According to r2SCAN+U+rVV10, RbMgCoCl5 in C2/c has a cell volume V of 830.4 Å³, a number of formula units Z of 4 and a volume per atom of 25.95 Å³.
According to DFT (PBEsol), Ga2Al6N6AsP in Cm has a cell volume V of 413.9 Å³, a number of atoms in the cell of 32 and a volume per atom of 12.93 Å³.
At the r2SCAN+rVV10 level, HgCuSbSe3 in Cmc21, no. 36 shows a cell volume V (Z = 4) of 613.7 Å³.
According to r2SCAN+rVV10, UBi3Cs3Se8 in R-3m, no. 166 has a cell volume V (hexagonal axes) of 1587 Å³ and a number of formula units Z of 3.
At the HSE06 hybrid DFT level, AgBaGe3 in I4mm, no. 107 shows a cell volume V of 230.4 Å³ and a number of atoms in the cell of 10.
According to r2SCAN meta-GGA, RuHfSi in Ima2, no. 46 has a cell volume V (Z = 12) of 557.3 Å³.
At the rev-vdW-DF2 level, InB2N3 in Fmm2, no. 42 shows a cell volume V (24 atoms) of 263.3 Å³.
According to r2SCAN meta-GGA, SnLuLa2N in P4/mmm, no. 123 has a cell volume V of 124.4 Å³ and a number of formula units Z of 1.
According to DFT (PBEsol), niobium monocarbide (NbC) in P-6m2, no. 187 has a cell volume V (Z = 1) of 22.67 Å³.
According to MACE-MPA-0 (a learned potential that was trained on PBE), at its own relaxed structure and not DFT's, CsCl-type RhY has a cell volume V (Z = 1) of 40.70 Å³.
At the HSE06 hybrid DFT level, Cd3MgS3Se in Pmmm, no. 47 shows a cell volume V of 163.0 Å³ and a number of formula units Z of 1.
According to r2SCAN meta-GGA, Ir2Sr3O8 in P-62c, no. 190 has a cell volume V of 1105 Å³, a number of atoms in the cell of 78 and a volume per atom of 14.17 Å³.
At the HSE06 hybrid DFT level, SrNbNO2 in I4cm shows a cell volume V (Z = 4) of 267.2 Å³.
According to HSEsol, Pb3InPd2 in Fmm2, no. 42 has a cell volume V of 523.7 Å³, a number of formula units Z of 4 and a volume per atom of 21.82 Å³.
At the r2SCAN+rVV10 level, SnGeS2 in Pmc21, no. 26 shows a cell volume V of 181.4 Å³ and a number of formula units Z of 2.
At the DFT (PBEsol) level, InGaSb2 in P3m1 shows a cell volume V (4 atoms) of 128.4 Å³.
According to r2SCAN meta-GGA, NaYMg2S4 in P-3m1 has a cell volume V (Z = 1) of 182.2 Å³.
At the DFT-LDA level, MgGa2SeSTe2 in P1 shows a cell volume V (Z = 1) of 187.2 Å³.
According to r2SCAN+rVV10, Hf2CO2 in P21/m has a cell volume V (80 atoms) of 893.6 Å³ and a volume per atom of 11.17 Å³.
According to HSEsol, GaMg3N3 in P2/m, no. 10 has a cell volume V of 166.6 Å³, a number of formula units Z of 2 and a volume per atom of 11.90 Å³.
According to PBE+D3(BJ), NbVSe4 in P-6m2, no. 187 has a cell volume V (6 atoms) of 121.5 Å³.
At the HSE06 hybrid DFT level, Ca4IrO6 in R-3c shows a cell volume V (hexagonal axes, Z = 6) of 842.2 Å³.
At the r2SCAN meta-GGA level, Zr5C4Sb in P63/mmc, no. 194 shows a cell volume V (20 atoms) of 300.0 Å³.
According to r2SCAN meta-GGA, Pt2NiGe in Fmmm has a cell volume V (32 atoms) of 443.8 Å³.
According to r2SCAN meta-GGA, cubic antiperovskite manganese copper nitride has a cell volume V (Z = 1) of 60.95 Å³.
According to rVV10, cubic tungsten(VI) oxide has a cell volume V (Z = 1) of 56.94 Å³.
According to r2SCAN meta-GGA, Al3Ag2 in P-3m1, no. 164 has a cell volume V of 88.20 Å³ and a number of formula units Z of 1.
According to optB86b-vdW, AlYC in Cmcm, no. 63 has a cell volume V of 194.3 Å³ and a number of formula units Z of 4.
At the DFT (PBEsol) level, Nb3K2CsO9 in P3m1, no. 156 shows a cell volume V of 201.1 Å³, a number of atoms in the cell of 15 and a volume per atom of 13.41 Å³.
According to r2SCAN meta-GGA, K2Os3NbO12 in C2 has a cell volume V (36 atoms) of 532.8 Å³ and a volume per atom of 14.80 Å³.
According to DFT-LDA, GaCoRhMn in F-43m, no. 216 has a cell volume V (Z = 4) of 191.3 Å³.
According to r2SCAN meta-GGA, Hg3BeTe2S2 in Cmm2, no. 35 has a cell volume V of 433.9 Å³ and a number of atoms in the cell of 16.